Crystal	Space group	Case	Functional	Remark	Result
ZnI₂O₆	P2₁	-	DFT-r2SCAN	-	high-frequency dielectric constant 3.88; ε_ion 4.42; RI 1.97; birefringence Δn 0.158; sub-gap reflectivity R 0.107; electronic polarizability volume 15.7 Å³ per formula unit
Hf4Ru3Ir	I4/mmm	99Ru Mössbauer spectrum	DFT-r2SCAN	-	average isomer shift relative to Ru metal -0.13 mm/s
InMgF₅	C2/c	p-type conduction	HSE06 with spin–orbit coupling	The holes are so heavy that they may hop rather than move in bands, which the calculation assumes	thermopower S with 1e+18 carriers/cm³ at 900 K 894 μV/K; thermopower S with 1e+19 carriers/cm³ at 900 K 696 μV/K; thermopower S with 1e+20 carriers/cm³ at 900 K 498 μV/K; thermopower S with 1e+21 carriers/cm³ at 900 K 301 μV/K
TiWC2	R-3m	-	DFT-r2SCAN	-	current spin polarisation (positive for majority spin) 0.00 %; lowest intraband plasma frequency over all polarization directions 4.96 eV; plasma frequency maximized over polarization directions 6.01 eV; bulk resistivity times mean free path, ρ0λ 10.3 10⁻¹⁶ Ω m²; ρ × λ (best axis) 9.2 10⁻¹⁶ Ω m²; resistivity–mean free path product along the least favorable axis 13.5 10⁻¹⁶ Ω m²